TlNaCs2F6 (Fm-3m) by DFT-r2SCAN → total spin moment 0.00 μB/formula unit
Ag2Pr2O5 (C2/m) by DFT-PBEsol (remark: another spin order may be lower) → total spin moment 3.21 μB/formula unit
TiAlSe3 (P21/m) by r2SCAN+U+rVV10 (remark: the magnetic order is undecided) → net magnetisation per formula unit 1.0 Bohr magnetons
NiCo2Fe2 (I4mm) by HSEsol (remark: another spin order may be lower) → net moment 10.25 μB/formula unit
Pt3LuB (P4mm) by DFT-r2SCAN → M_tot 0.00 μB per formula unit
CrMo2NbN2 (P4mm) by DFT (LDA) (remark: another spin order may be lower) → magnetic moment 1.58 μB per formula unit
Ti2WHfO8 (C222) by TPSS (remark: another spin order may be lower) → total magnetic moment 1.73 μB per formula unit
Pd3Te4 (R-3m) by r2SCAN+rVV10 → magnetic moment 0.00 μB per formula unit